DFT results

Within r2SCAN meta-GGA, Ba2Sr(PO4)2 in R-3m is found to have an electron Fröhlich parameter α_e of 7.18, a dimensionless Fröhlich hole–phonon coupling constant of 12.2 and an effective LO phonon energy ħω_LO of 30 meV.
Within r2SCAN+rVV10 and r2SCAN, F6In2Si in Fmmm is found to have an electron Fröhlich parameter α_e of 5.52, a dimensionless Fröhlich hole–phonon coupling constant of 5.63 and an effective LO phonon energy ħω_LO of 31 meV.